First-principles data

Q: What does r2SCAN+rVV10 give for Li₂AcPuSe₄ (P2/m, No. 10)?
A: The magnetic moment is 0.0 μB per atom.

Task: estimate the DFT-r2SCAN result for TaNbO4 (I41/a).
Answer: magnetic moment 0.0 μB per atom

Q: What does DFT-r2SCAN give for SmIrPt (Imma) (on the lattice of LaIrPt) (remark: doubtful: the cell isn't fully relaxed)?
A: The magnetic moment is 1.9 μB per atom.

Task: estimate the TASK result for Mg₄MnCd₃S₄Te₄ (Cm, No. 8) (under uniaxial strain of +1.5% in the [010] direction).
Answer: magnetic moment 0.3 μB per atom